Simulation summary

La2Ni3 (Cmce) | r²SCAN | distance between nearest nickel atoms: 2.48 Å | dNN(La–Ni): 2.92 Å
tetragonal F6 Li1 Mg1 Zn1 (No. 102) | r²SCAN | dNN(Zn–F): 1.93 Å | dNN(Mg–F): 1.96 Å | dNN(Li–F): 1.99 Å
RbTl2InBr6 (R-3) | r²SCAN+rVV10 | dNN(In–Br): 2.68 Å | dNN(Rb–Br): 3.32 Å | dNN(Tl–Br): 3.33 Å
CsNpPuO6 (C2/m) | r²SCAN | dNN(Np–O): 1.96 Å | dNN(Pu–O): 2.08 Å | dNN(Cs–O): 3.37 Å
trigonal Ba3 Nb2 O9 Sc1 (No. 164) | r²SCAN | dNN(Nb–O): 1.98 Å | dNN(Sc–O): 2.12 Å | dNN(Ba–O): 2.90 Å
monoclinic Ir2 Sr4 Zn3 (No. 12) | r²SCAN | dNN(Ir–Zn): 2.52 Å | dNN(Sr–Ir): 2.94 Å
orthorhombic Cl5 In2 Li1 V1 (No. 36) | r²SCAN+U+rVV10 | dNN(Li–Cl): 2.29 Å | dNN(V–Cl): 2.50 Å | dNN(In–Cl): 2.96 Å
monoclinic La1 Li3 Se6 Y2 (No. 12) | r²SCAN | dNN(Li–Se): 2.76 Å | dNN(Y–Se): 2.87 Å | dNN(La–Se): 2.98 Å